Calculations on the Zr-Co-Ru compound Zr2CoRu (Fm-3m, No. 225) with DFT (r2SCAN) yield a net magnetic moment of 1.09 μB per formula unit. With r²SCAN+rVV10, we obtain for TiNF (R-3m, No. 166) a net magnetic moment of 0.00 μB per formula unit.